First-principles data

Formula & Symmetry & System & Theory & Remark & Result \\
\hline
In2Ga6As3PSb4 & Fmm2 & - & GGA-PBEsol & - & energy of mixing from InGa3P2Sb2 and InGa3As2Sb2 in the P-4m2 structure 0.262 meV/atom \\
Na2UF8 & I4/mmm & - & r²SCAN & - & electron density of states mass 37 m_e; effective density of conduction states at 300 K 5.7e+21 per cm³; distance to the next conduction band 0.00 eV; hole mass 5.3 m_e; hole density of states mass 5.1 m_e; effective density of valence states at 300 K 2.9e+20 per cm³ \\
Tl (0001) in contact with YVO4 (100) (zircon structure) & - & - & r²SCAN+rVV10 & this method failed a lab check: a work of adhesion's change between two substrates & work of separation 0.47 J/m²; work of adhesion (at most twice the metal's surface energy) 0.47 J/m²; contact angle 90 degrees \\
Cu3NbSeS3 & R3m & - & r²SCAN & - & hole mass (in the ab plane) 0.96 m_e; hole mass (along c) 0.95 m_e \\
C11H9ClN2O2 & P-1 & - & r²SCAN+rVV10 & - & elastic constant (C44) 10.2 GPa; elastic constant (C55) 8.3 GPa; elastic constant (C66) 11.3 GPa; elastic constant (C14) -1.3 GPa; elastic constant (C15) -2.1 GPa; elastic constant (C16) 5.0 GPa \\
Cs2NbCl2F4 & C2/m & - & r²SCAN+rVV10 & - & magnetisation 0.056 T \\
Pb2Cu7(AsO4)6 & P-1 & - & r²SCAN+U & - & magnetisation 0.024 T \\
Ti8Mn3Ag & P4/mmm & - & r²SCAN & - & density 5.990 g/cm³; mean distance to the nearest neighbour 2.615 Å; lattice constant a 3.002 Å; lattice constant c 20.16 Å; mean distance from the Mn site to its 8 nearest neighbours 2.549 Å \\
amorphous Al25Hf12.5O62.5 & - & O_{i} defect, site average & HSE06 & this method failed its lab check; a learned potential made the glass & effective correlation energy U (charge -1) -0.55 eV \\
SrCuO2(O2) & P-1 & (100) facet, terminated by O over O, O and Sr, from the bulk band edges & r²SCAN & - & surface electron affinity 4.47 eV \\
(110) La3GaO surface & P4/mmm & 10.7 Å slab & rMS-RPBEl & - & density of states within about 0.2 eV of the Fermi level 0.909 states/eV per atom \\
FeRh2Zn & Fm-3m & - & r²SCAN & - & reflectance (450 nm) 63 %; reflectance (550 nm) 61 %; reflectance (633 nm) 60 %; reflectance (650 nm) 59 % \\
xenotime YPO4 & - & at 600 kelvin & r²SCAN & - & cubic forces at classical thermal displacements percent of harmonic 18; four phonon percent of heat carrying phonons scattering 11; tunnelling percent of conductivity 6 \\
Hf2S & P63/mmc & under biaxial strain of +2.4% in the (10-10) plane & MACE-MPA-0 (machine-learned potential) & - & volume 20.2 Å³/atom \\
Ba6AsSe2Cl3 & C2/m & - & r²SCAN+rVV10 & - & interband ε2 (3 eV) 2.0; interband ε2 (5 eV) 3.0 \\
Rb4Ge3B6O17 & Cc & - & r²SCAN & - & nearest neighbours (B–O) 1.35 Å; nearest neighbours (Ge–O) 1.73 Å; nearest neighbours (Rb–O) 2.90 Å \\